First-principles data

Formula, Space group, Case, Functional, Result
MnSi2, I4/mmm, "(001) surface, 14.6 Å film", PBEsol+DMFT, electronic heat capacity coefficient 21.195 mJ/(mol K²)
YMgIr, "P-62m, No. 189", -, DFT (r2SCAN), E above hull 8 meV per atom; cohesive energy 5.02 eV/atom; Fermi-level density of states 0.43 per eV per atom; γ_bare 3.03 mJ/(mol K²); mass density 8.27 g/cc; DFT+SOC formation energy -0.681 eV/atom
CuAuTe2, "C2/m, No. 12", -, r2SCAN+rVV10, E above hull 51 meV per atom; cohesive energy 3.26 eV/atom; Fermi-level density of states 0.28 per eV per atom; γ_bare 2.68 mJ/(mol K²); mass density 8.98 g/cc; DFT+SOC formation energy -0.012 eV/atom
TiCo4Al5, "P4/mmm, No. 123", -, DFT (r2SCAN), E above hull 24 meV per atom; cohesive energy 4.66 eV/atom; Fermi-level density of states 0.43 per eV per atom; γ_bare 10.2 mJ/(mol K²); mass density 5.66 g/cc
Ca3NbN3, "Cmcm, No. 63", -, DFT (r2SCAN), vib. entropy (50 K) 7.7 J/(mol K); vib. entropy (100 K) 37.1 J/(mol K); vib. entropy (200 K) 104.3 J/(mol K); vib. entropy (298 K) 157.5 J/(mol K); vib. entropy (600 K) 267.4 J/(mol K); vib. entropy (1000 K) 353.5 J/(mol K)
RbSrMg4, F-43m, -, DFT (r2SCAN), lowest ω_opt(Γ) (< 0 if imaginary) 91.75 cm⁻¹; average linear thermal expansion coefficient at 300 K 26.34 ppm/K; overall Grueneisen parameter (T = 300 K) 1.374; Cp(300 K) 153.24 J/(mol K); S(298.15 K) 250.92 J/(mol K)
NbW, "Cmme, No. 67", -, PBEsol+DMFT, electronic heat capacity coefficient 3.060 mJ/(mol K²)
ScPd4Ag, "C2/m, No. 12", -, DFT (r2SCAN), E above hull 76 meV per atom; cohesive energy 4.41 eV/atom; Fermi-level density of states 0.37 per eV per atom; γ_bare 5.16 mJ/(mol K²); mass density 10.08 g/cc
HfZrTiSe6, "P3m1, No. 156", on the lattice of HfZrTiS6, PBEsol+DMFT, electronic heat capacity coefficient 2.475 mJ/(mol K²)
Ti8CoPd3, "P4/mmm, No. 123", +3% biaxial strain in the (110) plane, PBEsol+DMFT, electronic heat capacity coefficient 29.89 mJ/(mol K²)
Rb2KZnF6, I4/m, -, DFT (r2SCAN), E above hull 0.0 meV per atom; cohesive energy 3.53 eV/atom; Fermi-level density of states 0.73 per eV per atom; γ_bare 17.1 mJ/(mol K²); mass density 3.78 g/cc
YHf3N5, "Cmcm, No. 63", -, "PET-MAD, harmonic, at constant volume, on a structure that the potential relaxed and DFT didn't", MLIP harmonic CV(298 K) 173.7 J/(mol K)
Er2CoAl3, "P63/mmc, No. 194", -, DFT (r2SCAN), E above hull 0.0 meV per atom; Fermi-level density of states 0.47 per eV per atom; γ_bare 6.60 mJ/(mol K²); mass density 7.18 g/cc; M_tot (excl. 4f) 0.00 μB per formula unit
Cu2GaSeS2, "Cc, No. 9", -, DFT (r2SCAN), E above hull 1 meV per atom; cohesive energy 3.72 eV/atom; Fermi-level density of states 0.49 per eV per atom; γ_bare 6.84 mJ/(mol K²); mass density 4.91 g/cc
K4Ta2Se9, "P-1, No. 2", -, "r2SCAN, harmonic, at constant volume", isochoric heat capacity at 298 K from r2SCAN harmonic lattice dynamics 360 J/(mol K)
Au2AgAl, "Imm2, No. 44", -, DFT (r2SCAN), E above hull 58 meV per atom; cohesive energy 3.52 eV/atom; Fermi-level density of states 0.22 per eV per atom; γ_bare 2.08 mJ/(mol K²); mass density 13.14 g/cc; DFT+SOC formation energy -0.209 eV/atom
MgAg2Al2, "C2/m, No. 12", -, DFT (r2SCAN), E above hull 54 meV per atom; cohesive energy 3.00 eV/atom; Fermi-level density of states 0.24 per eV per atom; γ_bare 2.85 mJ/(mol K²); mass density 5.61 g/cc
Ca2CuGa3, "Pmm2, No. 25", -, DFT (r2SCAN), E above hull 18 meV per atom; cohesive energy 3.24 eV/atom; Fermi-level density of states 0.40 per eV per atom; γ_bare 5.70 mJ/(mol K²); mass density 4.65 g/cc
ordered Mg0.75Cd0.125Zn0.125O, "P4/mmm, No. 123", -, DFT (r2SCAN), vib. entropy (50 K) 1.0 J/(mol K); vib. entropy (100 K) 5.8 J/(mol K); vib. entropy (200 K) 20.8 J/(mol K); vib. entropy (298 K) 35.0 J/(mol K); vib. entropy (600 K) 65.4 J/(mol K); vib. entropy (1000 K) 89.8 J/(mol K)
Pd6InSb, "P-6m2, No. 187", -, PBEsol+DMFT, electronic heat capacity coefficient 6.816 mJ/(mol K²)
SrCu4Sb2, "R-3m, No. 166", -, DFT (r2SCAN), E above hull 64 meV per atom; cohesive energy 3.50 eV/atom; Fermi-level density of states 0.28 per eV per atom; γ_bare 4.62 mJ/(mol K²); mass density 7.15 g/cc; DFT+SOC formation energy -0.294 eV/atom
Ti2ZrAl5, "I4/mmm, No. 139", -, DFT-PBEsol, lowest ω_opt(Γ) (< 0 if imaginary) 159.5 cm⁻¹; average linear thermal expansion coefficient at 300 K 9.677 ppm/K; overall Grueneisen parameter (T = 300 K) 1.457; Cp(300 K) 182.16 J/(mol K); S(298.15 K) 190.80 J/(mol K)
Ba2Sn8Bi, "P-1, No. 2", -, DFT (r2SCAN), E above hull 105 meV per atom; cohesive energy 3.24 eV/atom; Fermi-level density of states 0.41 per eV per atom; γ_bare 10.7 mJ/(mol K²); mass density 6.86 g/cc; DFT+SOC formation energy -0.288 eV/atom
Mn2FeAs, F-43m, -, DFT (r2SCAN), E above hull 253 meV per atom; cohesive energy 3.52 eV/atom; Fermi-level density of states 0.36 per eV per atom; γ_bare 3.36 mJ/(mol K²); mass density 7.75 g/cc